Formula	Symmetry	Theory	Rigidity modulus [GPa]	Young's modulus [GPa]	Poisson's ratio σ	Mass per unit volume [g/cm³]	Bulk modulus B [GPa]	Universal anisotropic index
calcium indium gallium sulfide (Ca2InGaS5)	Cmc2_1	r²SCAN	19.8	52.6	0.33	3.63	50.1	6.4
O6 Sr1 Te1 Ti1	P312	r²SCAN	47.3	123	0.30	4.76	92.8	1.3